Compound & Space group & Functional & Remark & Result \\
\hline
SbF$_2$ & P$\bar{3}$ & vdW-DF-cx & - & total magnetic moment 0.00 μB per formula unit \\
dicopper tin trisulfide & Imm2 & r²SCAN+rVV10 & - & net moment per formula unit 0.00 μB \\
GdAu$_6$Si$_2$ & P4/mmm & HSE06 hybrid DFT & other calculations of this phase find no net moment & net moment 7.15 μB/formula unit \\
RuNbO$_4$ & Cmmm & DFT (PBE) & - & magnetic moment 1.04 μB/formula unit \\
MoTc$_6$Ge & P4/mmm & r2SCAN meta-GGA & - & net moment 0.00 μB/formula unit \\
Sr$_2$Au$_5$Sn$_3$ & Ibam & r2SCAN meta-GGA & - & net magnetic moment 0.00 μB per formula unit \\
Na$_4$CaPd$_{15}$ & P4/mmm & BEEF-vdW & - & net moment m per formula unit 0.00 Bohr magnetons \\
Tl4Y3UTe8 & R-3m & r²SCAN+rVV10 & - & magnetic moment 0.00 μB per formula unit \\
Y$_2$Mo$_3$Pb$_4$ & Immm & r2SCAN meta-GGA & - & total spin moment 0.00 μB/formula unit \\
ScMnIr$_4$ & F$\bar{4}$3m & r²SCAN+rVV10 & not the ground state & net magnetic moment 5.23 μB per formula unit \\
MnV3N4 & Pm-3m & r2SCAN meta-GGA & the magnetic order is undecided & total spin moment 0.00 μB per formula unit \\
CsRh48Te8 & P-42m & r²SCAN+rVV10 & - & net magnetic moment 0.00 μB per formula unit \\
monoclinic chromic chloride & - & r²SCAN+rVV10 & the magnetic order is undecided & total magnetic moment 3.0 μB per formula unit \\
Mo4Cr & I4/m & r2SCAN meta-GGA & - & magnetic moment per formula unit 0.00 μB \\
RbHfF5 & Cmce & r2SCAN meta-GGA & - & net magnetic moment 0.00 μB per formula unit \\
silver sesquioxide & Fdd2 & r2SCAN meta-GGA & - & net magnetic moment 0.00 μB per formula unit \\